First-principles data

r2SCAN predicts that a neutral vacancy on the sulfur sublattice (site 6 of 8) in MoNb2ZrS8 (space group P3m1) (36-atom simulation cell) (remark: doubtful: the cells may differ in a second way, such as a distortion that only some of them made, so their differences needn't come from the stated change) has a mean density of states in a window of roughly ±0.4 eV centred on EF of 0.365 states/eV per atom and a spin polarization around the Fermi energy of -17.88 %. r²SCAN+rVV10 predicts that Sn9Sb16Se75 glass (remark: a learned potential made the glass; its conductivities tend to be high) has a κ_min (Cahill-Pohl, 300 K) of 0.26 W/mK, a Cahill-Pohl minimum thermal conductivity at high temperature of 0.26 W/mK, a speed of sound (longitudinal) of 2.18 km s⁻¹ and a transverse sound velocity of 1.18 km s⁻¹. r2SCAN gives hexagonal terbium trihydride (remark: has imaginary modes; may be too low, without LO-TO splitting) a high-frequency edge of the phonon DOS of 1419 cm^-1. r2SCAN gives CrFeIr (space group P-6m2) a L* of 82, an a* (CIELAB colour) of -2, a CIE 1976 b* coordinate of -1 and a colour coordinate C* (CIELAB) of 2. r2SCAN predicts that NbV2Ga2 (space group P4/mbm) has an average partial charge on niobium by Bader partitioning of 0.48 e, an average partial charge on vanadium by Bader partitioning of 0.74 e and an average partial charge on gallium by Bader partitioning of -0.98 e. HSE06 + spin-orbit coupling predicts that holes in Li2PtO3 (space group C2/m) has a S (600 K, doping 1e+18 cm⁻³) of 837 μV/K, a S (600 K, doping 1e+19 cm⁻³) of 638 μV/K, a S (600 K, doping 1e+20 cm⁻³) of 440 μV/K and a S (600 K, doping 1e+21 cm⁻³) of 240 μV/K. r2SCAN gives Zr3AlN2 (space group P6_3/mmc) a main component Vzz of the EFG tensor at Al of -4.79 ×10²¹ V/m², an electric field gradient asymmetry η at the aluminum nucleus of 0.00, an absolute value of the nuclear quadrupole coupling constant of aluminum of 17.0 MHz, a highest nuclear quadrupole resonance frequency of aluminum of 5.10 MHz, a main component Vzz of the EFG tensor at N of -0.31 ×10²¹ V/m² and an electric field gradient asymmetry η at the nitrogen nucleus of 0.00. r²SCAN+rVV10 gives SrCuInSe3 (space group P21/m) a conduction-band effective mass of 0.20 m_e.